Calculated properties

Task: estimate the DFT-HSE06 result for C30H32N2 (space group P-1, #2).
Answer: theoretical band gap 4.73 eV

Task: estimate the DFT-r2SCAN result for pyrochlore Sc2Si2O7 (space group Fd-3m, #227).
Answer: magnetic moment 0.00 μB per atom

Task: estimate the PET-MAD-S 1.6 (machine-learned potential) result for ordered In0.5Ga0.5P (space group R3m, #160).
Answer: lowest optical phonon at the zone centre (negative if imaginary) 48.14 cm⁻¹

Q: What does r2SCAN+rVV10 give for SrNi(CN)4·5H2O (space group C2/m, #12)?
A: The hydrostatic bulk modulus is 19.5 GPa.

Task: estimate the DFT-r2SCAN result for Ga3Al2AsBi4 (space group Imm2) (on the lattice of Ga3Al2AsSb4).
Answer: mean distance to the nearest neighbour 2.605 Å and mean distance from the Bi site to its 4 nearest neighbours 2.658 Å

Q: What does DFT-HSE06 give for VCsAs2O7 (space group C2, #5) (remark: doubtful: it includes the strain energy of another functional's geometry)?
A: The formation energy is -1.76 eV per atom.

Q: What does r2SCAN+U give for Cs2InPuCl6 (cesium indium plutonium chloride) (space group P21/c, #14)?
A: The sizes of spin moments (with spin-orbit coupling, Pu) is 4.55 μB and the net spin moment (with spin-orbit coupling) is 4.85 μB per formula unit.

Task: estimate the r2SCAN+rVV10 result for Li2CaUTe4 (lithium calcium uranium telluride) (space group P2/m, #10).
Answer: theoretical band gap with spin-orbit coupling 0.00 eV

Task: estimate the DFT-r2SCAN result for NdSbO4 (space group P21/c).
Answer: elastic constant (C11) 215 GPa, elastic constant (C12) 99.4 GPa, elastic constant (C13) 89.6 GPa, elastic constant (C22) 303 GPa, elastic constant (C23) 124 GPa and elastic constant (C33) 297 GPa

Q: What does DFT-PBEsol give for TiRhCu2 (space group I4/mmm) (+3% uniaxial strain along [100])?
A: The volume is 12.8 Å³ per atom.

Q: What does r2SCAN+rVV10 give for P-3m1 Pr2O2Se(0001) on I-42d CuInSe2(101)?
A: The work of separation is 0.535 J/m², the shortest distance across is 2.11 Å and the interface dipole is -0.844 eV.

Task: estimate the r2SCAN+rVV10 result for a (1 0 0)-oriented surface of LiSCN (space group Pnma, #62).
Answer: surface energy 0.25 J/m²

Task: estimate the r2SCAN+rVV10 with HSE06 band edges result for a native potassium interstitial in KLaS2 (potassium lanthanum sulfide) (space group R-3m, #166).
Answer: transition level above valence band (+1/0) 3.42 eV and transition level below conduction band (+1/0) 0.07 eV

Q: What does r2SCAN + spin-orbit coupling give for electrons in SrCa5S6 (space group C2/m)?
A: The Seebeck coefficient at 300 K (doping 1e+18 per cm³) is -502 μV/K, the Seebeck coefficient at 300 K (doping 1e+19 per cm³) is -306 μV/K, the Seebeck coefficient at 300 K (doping 1e+20 per cm³) is -130 μV/K and the Seebeck coefficient at 300 K (doping 1e+21 per cm³) is -30 μV/K.

Task: estimate the DFT (LDA) result for HgBeZn2S4 (space group R3m).
Answer: electron effective mass 0.16 electron masses

Task: estimate the r2SCAN shifted to the HSE06 gap result for Tl3Sc2PuS6 (thallium scandium plutonium sulfide) (space group C2/m, #12).
Answer: theoretical onset above band gap 0.57 eV, onset of direct absorption at 10 per μm 2.74 eV, direct absorption at 589 nm 0.18 per μm and efficiency of an ideal solar cell 0.5 μm thick by direct absorption 14.7 %